Calculated properties

Q: What does DFT (r2SCAN) give for Li3As (space group No. 194)?
A: The effective hole mass parallel to the ab plane is 0.73 m_e and the hole effective mass along the c axis is 2.1 m_e.

Task: estimate the DFT (r2SCAN) result for LiFeN (space group Pnma).
Answer: Curie-Weiss temperature θCW -1600 K

Task: estimate the DFT (PBEsol) result for BaSr3Si8 (space group R32).
Answer: average volume per atom 23.3 Å^3/atom

Task: estimate the DFT (r2SCAN) result for CaGe2O5 (space group No. 55) (evaluated at temperature T = 300 K).
Answer: phonon frequency at 50% of cumulative κ_lat (grain size 100 nm) 100 cm-1 and phonon frequency at 90% of cumulative κ_lat (grain size 100 nm) 274 cm-1